Task: estimate the r2SCAN meta-GGA result for the (10-12) surface of BiTiSbO6 (space group P-31c) (ending in 2 O over 2 O and TiSb).
Answer: isotropic part of the surface stress tensor (positive for tension) 0.2 N/m

Q: What does r2SCAN meta-GGA give for the (001) face of Sc5Ag4Si6 (space group Immm, no. 71) (Sc termination above 2 Ag)?
A: The isotropic part of the surface stress tensor (positive for tension) is -1.2 N/m.

Q: What does r2SCAN meta-GGA give for the (100) surface of AuBe (space group P213) (ending in AuBe over AuBe)?
A: The isotropic part of the surface stress tensor (positive for tension) is 1.2 N/m.

Task: estimate the r2SCAN meta-GGA result for the (331) face of Sc5O2 (space group C2/c, no. 15) (Sc5O2 termination above Sc5O2).
Answer: isotropic part of the surface stress tensor (positive for tension) 1.2 N/m

Task: estimate the r2SCAN meta-GGA result for the (10-10) face of pentaniobium trisilicide (space group P6_3/mcm, no. 193) (Si termination above Nb).
Answer: isotropic part of the surface stress tensor (positive for tension) 5.2 N/m

Q: What does r2SCAN meta-GGA give for the (110) face of NbCoRuZn (space group F-43m, no. 216) (NbCoRuZn termination above NbCoRuZn)?
A: The isotropic part of the surface stress tensor (positive for tension) is 2.9 N/m.

Q: What does r2SCAN meta-GGA give for the (010) face of Ca3Zn2Sn4 (space group C2/m, no. 12) (Ca3Zn2Sn4 termination above Ca3Zn2Sn4)?
A: The isotropic part of the surface stress tensor (positive for tension) is 1.3 N/m.

Task: estimate the r2SCAN+rVV10 result for the (001) surface of As2TeSe2 (space group C2/m) (ending in As over Se and Te).
Answer: isotropic part of the surface stress tensor (positive for tension) 0.2 N/m

Q: What does r2SCAN meta-GGA give for the (100) face of YScCu (space group Pnma, no. 62) (Cu termination above Sc)?
A: The isotropic part of the surface stress tensor (positive for tension) is 0.8 N/m.

Q: What does r2SCAN+rVV10 give for the (10-11) surface of Ge2Te3 (space group P-31m) (ending in Te over Ge)?
A: The isotropic part of the surface stress tensor (positive for tension) is 0.1 N/m.

Q: What does r2SCAN meta-GGA give for the (010) surface of Ba3Cu2Ag4 (space group C2/m) (ending in Ba3Cu2Ag4 over Ba3Cu2Ag4)?
A: The isotropic part of the surface stress tensor (positive for tension) is 0.3 N/m.

Task: estimate the r2SCAN meta-GGA result for the (110) face of Zr3Sb (space group I-4, no. 82) (Zr termination above Zr and ZrSb).
Answer: isotropic part of the surface stress tensor (positive for tension) 0.2 N/m